First-principles data

Formula & Space group & Method & Result \\
\hline
AgIn5O8 & F-43m & HSE06 hybrid DFT & calculated electronic band gap 0.3 eV \\
spinel CoCr$_{2}$O$_{4}$ & - & r2SCAN+U & spin splitting between the valence band edges 0.85 eV; CBM offset between the two spin channels 0.32 eV \\